First-principles data

According to r2SCAN+rVV10, RbTl<sub>2</sub>TaCl<sub>8</sub> in P2/m has a chlorine 3p occupation number per atom of 5.4 and a mean energy of the filled chlorine 3p states measured from the valence band edge of -2.60 eV.

According to r²SCAN, Cs<sub>6</sub>ZnF<sub>8</sub> in R-3 has a shortest Zn–F distance of 2.08 Å and a shortest Cs–F distance of 2.84 Å.

According to r2SCAN+rVV10, Ba<sub>3</sub>PtSe in P3m1 has a theoretical density of 5.50 g/cm3, an energy relative to competing phases of 89 meV per atom, a cohesive energy of 4.37 eV atom⁻¹ and a N(E<sub>F</sub>) of 0.33 per eV per atom.

According to BEEF-vdW, a (110) film of Sc2RuIr (about 9 Å thick, with Ag for the outermost Ir) has an E<sub>vac</sub> − E<sub>F</sub> of 4.28 eV.

At the r2SCAN+U level, CuAl2(P2O7)2 in P21/c shows a copper 3d occupation number per atom of 9.2, a mean energy of the filled copper 3d states measured from the valence band edge of -3.37 eV, an aluminum 3p occupation number per atom of 0.7, a mean energy of the filled aluminum 3p states measured from the valence band edge of -5.63 eV, a phosphorus 3p occupation number per atom of 1.1 and a mean energy of the filled phosphorus 3p states measured from the valence band edge of -5.65 eV.

At the r²SCAN level, MnCoSi in P-62m shows a saturation magnetic polarisation J<sub>s</sub> of 1.39 T and a spin polarization P at the Fermi energy of -70 %.

According to r²SCAN, Pd6Se in P4/mmm has a net magnetization of 0.00 μB/atom.

At the r2SCAN+rVV10 with HSE06 band edges level, I4/mcm Pt3Ge(112) on Pnma YFeO3(001) (remark: this method failed a lab check: a barrier's change between two metals on one substrate) shows an E<sub>c</sub> − E<sub>F</sub> at the interface of 1.67 eV and an E<sub>F</sub> − E<sub>v</sub> at the interface of 1.96 eV.